First-principles data

[r²SCAN+rVV10] monoclinic CaSc2Se4 (space group P2/m): root-mean-square displacement of Ca along one axis at 0 K = 0.052 angstrom, root-mean-square displacement of Sc along one axis at 0 K = 0.047 angstrom, root-mean-square displacement of Se along one axis at 0 K = 0.042 angstrom
[DFT (r2SCAN)] Be2AlPSe2 (space group P63mc), (11-20) surface: γ_surf = 0.61 J/m²
[r²SCAN+U] cubic Sr2MnAlO6 (space group Fm-3m) (remark: metallic, and in good metals electrons carry most of the heat): ratio of bulk modulus to shear modulus = 1.62, longitudinal elastic wave velocity (v_l) = 7.84 km s⁻¹, S-wave velocity V_S = 4.56 km s⁻¹, average sound velocity = 5.06 km s⁻¹, Debye characteristic temperature = 678 K, minimum lattice thermal conductivity κ_min = 1.9 W/m-K
[DFT (r2SCAN)] NbIr (space group Pnma): E_f = -0.52 eV atom⁻¹